Simulation summary

1. TmFe4Al8 (I4/mmm): DFT-r2SCAN hull distance 0.0 meV/atom, N(E_F) 0.46 per eV per atom, bare Sommerfeld coefficient 14.0 mJ/(mol K²), ρ 5.38 g/cm³, total magnetic moment without the 4f contribution 6.93 μB per formula unit